Calculated properties

Crystal	Space group	Theory	Result
IrMo2Ti8	C2/m, no. 12	DFT (r2SCAN)	interband ε2 (0.5 eV) 92; interband ε2 (0.75 eV) 57; interband ε2 (1 eV) 40; interband ε2 (1.25 eV) 34; interband ε2 (1.5 eV) 33; interband ε2 (2 eV) 24
InIrCa4	C2/c, no. 15	DFT (r2SCAN)	interband ε2 (3 eV) 7.0; interband ε2 (5 eV) 4.6
GeTe2	Ibam	r2SCAN+rVV10	interband ε2 (3 eV) 5.9; interband ε2 (5 eV) 10
Sn2SbSe	P4/mmm, no. 123	r2SCAN+rVV10	interband ε2 (0.5 eV) 27; interband ε2 (0.75 eV) 33; interband ε2 (1 eV) 43; interband ε2 (1.25 eV) 53; interband ε2 (1.5 eV) 58; interband ε2 (2 eV) 29
HfPd5Pt6	P2/m	DFT (r2SCAN)	interband ε2 (3 eV) 12; interband ε2 (5 eV) 6.9
AuIrSr4	P4/mmm, no. 123	DFT (r2SCAN)	interband ε2 (0.5 eV) 39; interband ε2 (0.75 eV) 31; interband ε2 (1 eV) 27; interband ε2 (1.25 eV) 24; interband ε2 (1.5 eV) 22; interband ε2 (2 eV) 12
AlAgLa	P-62m, no. 189	DFT (r2SCAN)	interband ε2 (3 eV) 11; interband ε2 (5 eV) 6.7
RbKPb2Bi2	Imm2	r2SCAN+rVV10	interband ε2 (3 eV) 3.3; interband ε2 (5 eV) 6.9
CuPt3Ca2Sb4	P-4m2, no. 115	DFT (r2SCAN)	interband ε2 (0.5 eV) 63; interband ε2 (0.75 eV) 43; interband ε2 (1 eV) 25; interband ε2 (1.25 eV) 21; interband ε2 (1.5 eV) 16; interband ε2 (2 eV) 7.6
YCuAg	C2/m	DFT (r2SCAN)	interband ε2 (3 eV) 8.5; interband ε2 (5 eV) 4.6
AgInSn	Cm	DFT (r2SCAN)	interband ε2 (0.5 eV) 92; interband ε2 (0.75 eV) 90; interband ε2 (1 eV) 72; interband ε2 (1.25 eV) 51; interband ε2 (1.5 eV) 43; interband ε2 (2 eV) 26
Al4ZnNi5	P4/mmm, no. 123	DFT (r2SCAN)	interband ε2 (0.5 eV) 50; interband ε2 (0.75 eV) 14; interband ε2 (1 eV) 7.0; interband ε2 (1.25 eV) 7.0; interband ε2 (1.5 eV) 6.9; interband ε2 (2 eV) 7.4
IrV	Cmcm, no. 63	DFT (r2SCAN)	interband ε2 (0.5 eV) 30; interband ε2 (0.75 eV) 45; interband ε2 (1 eV) 43; interband ε2 (1.25 eV) 46; interband ε2 (1.5 eV) 51; interband ε2 (2 eV) 45
Rh8La4P9	Cmcm, no. 63	DFT (r2SCAN)	interband ε2 (0.5 eV) 45; interband ε2 (0.75 eV) 23; interband ε2 (1 eV) 22; interband ε2 (1.25 eV) 24; interband ε2 (1.5 eV) 25; interband ε2 (2 eV) 16
MoNb4Ti4	I4/mmm, no. 139	DFT (r2SCAN)	interband ε2 (0.5 eV) 199; interband ε2 (0.75 eV) 90; interband ε2 (1 eV) 47; interband ε2 (1.25 eV) 35; interband ε2 (1.5 eV) 29; interband ε2 (2 eV) 19
SnAgCu	F-43m, no. 216	DFT (r2SCAN)	interband ε2 (3 eV) 17; interband ε2 (5 eV) 3.9